DFT results

## ordered Hf0.75Zr0.25C (Pm-3m, no. 221)
the Boltzmann equation for a metal (r2SCAN, scaled by Ziman's formula, with PBEsol's spin-orbit correction) results
phonon contribution to the electrical resistivity at 77 K (Ziman formula): 1.14 μΩ·cm